Simulation summary

We ran r2SCAN on Fe2Co3Ge (P-3m1) and found that its energy above hull is 2 meV/atom, its cohesive energy is 4.77 eV/atom, its states at Fermi level is 0.21 per eV per atom, its unenhanced Sommerfeld coefficient is 2.88 mJ/(mol K²) and its density is 8.64 g/cm³. When Au5 Sb2 Sn2 (C2/m) is calculated with r2SCAN+rVV10, the energy above hull is 116 meV/atom, the cohesive energy is 3.47 eV/atom, the states at Fermi level is 0.35 per eV per atom, the unenhanced Sommerfeld coefficient is 7.56 mJ/(mol K²), the density is 11.47 g/cm³ and the formation energy with spin-orbit coupling is 0.038 eV/atom. We ran PBEsol+DMFT on Zr3Rh2Pt (P4/mmm) and found that its electronic heat capacity coefficient γ is 12.648 mJ/(mol K²). When Ge1 Ru1 S1 (Pmn2₁) is calculated with r2SCAN, the vibrational entropy (50 K) is 3.3 J/(mol K), the vibrational entropy (100 K) is 17.1 J/(mol K), the vibrational entropy (200 K) is 48.6 J/(mol K), the vibrational entropy (298 K) is 73.2 J/(mol K), the vibrational entropy (600 K) is 122.1 J/(mol K) and the vibrational entropy (1000 K) is 159.6 J/(mol K). We ran r2SCAN on Co2 Cu1 Pd6 (P-6m2) and found that its energy above hull is 74 meV/atom, its cohesive energy is 4.19 eV/atom, its states at Fermi level is 0.84 per eV per atom, its unenhanced Sommerfeld coefficient is 17.73 mJ/(mol K²) and its density is 10.77 g/cm³. When infinite-layer CaCuO₂ (+1.5% uniaxial strain parallel to [110]) is calculated with PBEsol+DMFT, the electronic heat capacity coefficient γ is 3.940 mJ/(mol K²). We ran PBEsol+DMFT on Cu1 Lu1 O3 (Pm-3m) (same cell size and shape as LaCuO₃) and found that its electronic heat capacity coefficient γ is 3.440 mJ/(mol K²). We ran r2SCAN on SnTa3S6 (P63/mcm) and found that its vibrational entropy (50 K) is 29 J/(mol K), its vibrational entropy (100 K) is 86 J/(mol K), its vibrational entropy (200 K) is 194 J/(mol K), its vibrational entropy (298 K) is 277 J/(mol K), its vibrational entropy (600 K) is 440 J/(mol K) and its vibrational entropy (1000 K) is 565 J/(mol K). We ran PBEsol+DMFT on ReVB2 (Amm2) and found that its electronic heat capacity coefficient γ is 5.524 mJ/(mol K²). When Ag3 Bi8 Sr4 (P-4m2) is calculated with r2SCAN+rVV10, the energy above hull is 103 meV/atom, the cohesive energy is 2.99 eV/atom, the states at Fermi level is 0.57 per eV per atom, the unenhanced Sommerfeld coefficient is 20.2 mJ/(mol K²), the density is 8.55 g/cm³ and the formation energy with spin-orbit coupling is -0.510 eV/atom. In experiments on unstrained Pt0.5Ni0.5 (alloy, disordered fcc, Fm-3m), the Sommerfeld coefficient is 12.81 mJ/(mol K²) (polycrystal, disordered, low-temperature specific heat). When NiPt (R-3m) (+1.5% biaxial strain in the (10-10) plane) is calculated with PBEsol+DMFT, the electronic heat capacity coefficient γ is 25.50 mJ/(mol K²). We ran r2SCAN on Pt4 Rh1 Ta1 (C2/m) and found that its energy above hull is 43 meV/atom, its cohesive energy is 6.54 eV/atom, its states at Fermi level is 0.78 per eV per atom, its unenhanced Sommerfeld coefficient is 11.04 mJ/(mol K²), its density is 19.32 g/cm³ and its formation energy with spin-orbit coupling is -0.512 eV/atom. We ran r2SCAN on Cr3 Ni12 V1 (P4/mmm) and found that its energy above hull is 20 meV/atom, its cohesive energy is 4.47 eV/atom, its states at Fermi level is 0.86 per eV per atom, its unenhanced Sommerfeld coefficient is 32.5 mJ/(mol K²) and its density is 8.61 g/cm³. We ran r2SCAN on GdY3V4O16 (C222) and found that its isochoric heat capacity (50 K) is 65 J/(mol K), its isochoric heat capacity (100 K) is 199 J/(mol K), its isochoric heat capacity (200 K) is 360 J/(mol K), its isochoric heat capacity (298 K) is 444 J/(mol K), its isochoric heat capacity (600 K) is 545 J/(mol K) and its isochoric heat capacity (1000 K) is 576 J/(mol K). We ran r2SCAN on Ag1 Ba3 Cu17 P6 (C2/m) and found that its energy above hull is 2 meV/atom, its cohesive energy is 3.92 eV/atom, its states at Fermi level is 0.24 per eV per atom, its unenhanced Sommerfeld coefficient is 15.1 mJ/(mol K²) and its density is 6.74 g/cm³. We ran r2SCAN+rVV10 on S4 Se2 Ta2 Ti1 (P3m1) and found that its energy above hull is 67 meV/atom, its cohesive energy is 5.54 eV/atom, its states at Fermi level is 0.34 per eV per atom, its unenhanced Sommerfeld coefficient is 7.20 mJ/(mol K²), its density is 6.09 g/cm³ and its formation energy with spin-orbit coupling is -1.170 eV/atom.